At the r²SCAN with HSE06 band edges level, Si_As in icosahedral boron arsenide (B6As) shows a number of unpaired electrons in the 0 charge state of 1 and a number of unpaired electrons in the -1 charge state of 0.00. According to r²SCAN with HSE06 band edges, interstitial Zr in Hf3ZrO8 [P1] (remark: further charges may be stable) has a number of unpaired electrons in the +4 charge state of 0.00, a number of unpaired electrons in the +3 charge state of 1, a number of unpaired electrons in the +1 charge state of 1 and a number of unpaired electrons in the 0 charge state of 0.00. According to r²SCAN+rVV10 with HSE06 band edges, N_Se in CsErZnSe3 (cesium erbium zinc selenide) [Cmcm, No. 63] (4c site (0, 0.95, 0.25)) (remark: further charges may be stable) has a number of unpaired electrons in the 0 charge state of 1 and a number of unpaired electrons in the -1 charge state of 0.00. At the r²SCAN with HSE06 band edges level, Ta_Sr in Sr2CoTaO6 (strontium cobalt tantalum oxide) [Fm-3m, No. 225] (remark: further charges may be stable) shows a number of unpaired electrons in the +3 charge state of 0.00, a number of unpaired electrons in the +2 charge state of 3 and a number of unpaired electrons in the +1 charge state of 2. According to r²SCAN with HSE06 band edges, V_B in wurtzite BN has a number of unpaired electrons in the -1 charge state of 2, a number of unpaired electrons in the -2 charge state of 1 and a number of unpaired electrons in the -3 charge state of 0.00. At the r²SCAN+rVV10 with HSE06 band edges level, Fe on Sn's site in chalcopyrite CdSnP2 [I-42d] shows a number of unpaired electrons in the +1 charge state of 1, a number of unpaired electrons in the 0 charge state of 4 and a number of unpaired electrons in the -1 charge state of 5. At the r²SCAN with HSE06 band edges level, La_Ba in Ba5Si2N6 [P212121, No. 19] (Wyckoff position 4a (0.09, 0.63, 0.01)) (remark: further charges may be stable) shows a number of unpaired electrons in the +1 charge state of 0.00 and a number of unpaired electrons in the 0 charge state of 1. According to r²SCAN with HSE06 band edges, Eu_Sr in SrGa2O4 (strontium gallium oxide) [P21, No. 4] (Wyckoff position 2a (0.2, 0, 0.04)) has a number of unpaired electrons in the +1 charge state of 6 and a number of unpaired electrons in the 0 charge state of 7. At the r²SCAN with HSE06 band edges level, Si_Mg in Mg2Si2AsP3 [C2, No. 5] shows a number of unpaired electrons in the +2 charge state of 0.00, a number of unpaired electrons in the +1 charge state of 1 and a number of unpaired electrons in the 0 charge state of 0.00. At the r²SCAN+rVV10 with HSE06 band edges level, V_O in Pd(NO3)2 [P21/c, No. 14] (on the 4e position, fractional coordinates 0.33, 0.19, 0.96) shows a number of unpaired electrons in the 0 charge state of 0.00 and a number of unpaired electrons in the -1 charge state of 1. According to r²SCAN with HSE06 band edges, O_i in MgGeO3 [Pbca, No. 61] has a number of unpaired electrons in the +1 charge state of 1, a number of unpaired electrons in the 0 charge state of 0.00, a number of unpaired electrons in the -1 charge state of 1 and a number of unpaired electrons in the -2 charge state of 0.00. According to r²SCAN+rVV10 with HSE06 band edges, Mg_Al in Sr2TbAlSe5 (strontium terbium aluminum selenide) [Cmc21, No. 36] has a number of unpaired electrons in the +1 charge state of 0.00, a number of unpaired electrons in the 0 charge state of 1 and a number of unpaired electrons in the -1 charge state of 0.00. According to r²SCAN+rVV10 with HSE06 band edges, V_N in PNF2 [Cmc21, No. 36] has a number of unpaired electrons in the +1 charge state of 0.00, a number of unpaired electrons in the 0 charge state of 1 and a number of unpaired electrons in the -1 charge state of 0.00. At the r²SCAN+rVV10 with HSE06 band edges level, interstitial As in monoclinic As2Se3 [P21/c] (remark: further charges may be stable) shows a number of unpaired electrons in the +3 charge state of 0.00, a number of unpaired electrons in the +2 charge state of 1 and a number of unpaired electrons in the +1 charge state of 0.00. According to r²SCAN with HSE06 band edges, Li_Mg in ordered inverse spinel MgGa2O4 [P4122, No. 91] has a number of unpaired electrons in the +1 charge state of 0.00, a number of unpaired electrons in the 0 charge state of 1 and a number of unpaired electrons in the -1 charge state of 0.00. According to r²SCAN with HSE06 band edges, Mn_Pb in Na4PbO4 (sodium lead oxide) [P-1, No. 2] (remark: further charges may be stable) has a number of unpaired electrons in the +2 charge state of 1 and a number of unpaired electrons in the +1 charge state of 2.